[r2SCAN+rVV10 with independent particles and HSE06's gap] Hg3ZrTe2Br6 (P2_1/c, #14): absorption coefficient at 589 nm = 0.00 per μm
[r2SCAN with independent particles and HSE06's gap] As2P2S4 (P2_1/c, #14): absorption coefficient at 589 nm = 0.00 per μm